When a BaSi$_6$ contact on 4H-SiC (0001) is calculated with r2SCAN meta-GGA, the interfacial energy is 1.11 J/m2. When a ZrIr$_2$ contact on AlGaN$_2$ (0001) is calculated with r2SCAN meta-GGA, the interfacial energy is 1.34 J/m2.